Ni4FeAl5 (space group P4/mmm) / MACE-MPA-0 (machine-learned potential) / unit cell volume (10 atoms): 119.3 Å³
NiCuAl4 (space group P4/mmm) / MACE-MPA-0 (machine-learned potential) / conventional cell volume: 94.58 Å³ / number of atoms in the cell: 6
Mg2Si3 (space group Pnnm) / TPSS / cell volume V: 193.4 Å³ / number of atoms in the cell: 10 / volume per atom: 19.34 Å³
clinoenstatite-type magnesium metagermanate / MACE-MPA-0 (machine-learned potential) / unit cell volume (Z = 8): 453.7 Å³
Y2MnZn4Ga3 (space group P-4m2) / LDA / cell volume (Z = 1): 167.8 Å³
zirconium titanate (space group Pc) / PBEsol / volume of the unit cell: 130.0 Å³ / number of atoms in the cell: 12 / volume per atom: 10.84 Å³
LaNi2Sn2 (space group I4/mmm) / rev-vdW-DF2 / volume of the unit cell: 207.7 Å³ / number of formula units Z: 2
FePt4Pd3 (space group I4/mmm) / r²SCAN-L / cell volume (Z = 2): 242.5 Å³
MgCdZn2Si2O8 (space group C2) / PBEsol / unit cell volume: 335.7 Å³ / number of formula units Z: 2
GaAl4PAs4 (space group R3m) / GFN1-xTB (tight binding) / cell volume V (hexagonal axes): 659.7 Å³ / number of formula units Z: 3
InAl2N2Sb (space group Cm) / r2SCAN / volume of the unit cell: 218.9 Å³ / number of atoms in the cell: 12
InVSe2 (space group P-6m2) / HSE06 / cell volume V (Z = 1): 85.02 Å³